With r²SCAN+rVV10, we obtain for Al3AsGaN3 [P3m1, No. 156] a density of states within about 0.2 eV of the Fermi level of 0.127 states/eV per atom.
With WC, we obtain for CoNi2Zn [P4/mmm, No. 123] a density of states within about 0.2 eV of the Fermi level of 1.274 states/eV per atom, a mean Fermi velocity of 2.057 10⁵ m/s, a spin polarisation near the Fermi level of -73.60 % and a largest spin moment on one atom of 1.527 μB.
Calculations on B2Co3Y [P6/mmm, No. 191] with HSE12s yield a density of states within about 0.2 eV of the Fermi level of 0.270 states/eV per atom.
With DFT (LDA), we obtain for NiP2Y (100) [I-4m2, No. 119] (film 9.4 angstroms in thickness) a density of states within about 0.2 eV of the Fermi level of 0.483 states/eV per atom.
With MS-PBEl, we obtain for AgHfTa [P4/nmm, No. 129] a density of states within about 0.2 eV of the Fermi level of 0.826 states/eV per atom.
Calculations on BiGeTa [P4/nmm, No. 129] (in the unit cell of TaGeSb) with DFT-PBEsol yield a density of states within about 0.2 eV of the Fermi level of 0.293 states/eV per atom.
With DFT-PBEsol, we obtain for NbRh6V [P-6m2, No. 187] (in the unit cell of NbVNi6) a density of states within about 0.2 eV of the Fermi level of 0.476 states/eV per atom.
Calculations on AsCoNi [F-43m, No. 216] with rSCAN yield a density of states within about 0.2 eV of the Fermi level of 0.746 states/eV per atom and a mean Fermi velocity of 3.142 10⁵ m/s.
With DFT-r2SCAN, we obtain for AgBa2MoO6 [C2/m, No. 12] a density of states within about 0.2 eV of the Fermi level of 0.323 states/eV per atom.
Calculations on GeNbTi [I4/mmm, No. 139] (in the unit cell of HfTiGe) with vdW-DF2 yield a density of states within about 0.2 eV of the Fermi level of 0.750 states/eV per atom.
With r²SCAN-L, we obtain for Ir2MoTa [Cmmm, No. 65] a density of states within about 0.2 eV of the Fermi level of 0.758 states/eV per atom and a mean Fermi velocity of 5.165 10⁵ m/s.
With DFT-r2SCAN, we obtain for B6GaHf2 [P6/mmm, No. 191] a density of states within about 0.2 eV of the Fermi level of 0.180 states/eV per atom.